* Mg3TeO6 in #148, C dopant on an O site, frac. coords [0.03, 0.2, 0.4], Wyckoff symbol 18f: r2SCAN with HSE06 band edges (remark: further charges may be stable) (+/0) defect level above the top of the valence band 3.42 eV, (+/0) defect level below the bottom of the conduction band 1.68 eV, (0/-) defect level above the top of the valence band 3.94 eV, (0/-) defect level below the bottom of the conduction band 1.16 eV
* MnFeCoSi in F-43m: hybrid DFT (HSE06) theoretical band gap 0.00 eV
* BeAg2TiSe4 in I-42m: DFT (r2SCAN) min. optical phonon freq. at Γ (imag. as negative) 45.20 cm-1
* AgCu4(AsO4)3 in #15: DFT (r2SCAN) (remark: without LO-TO splitting) maximum zone-center phonon frequency (no LO-TO splitting) 856 cm-1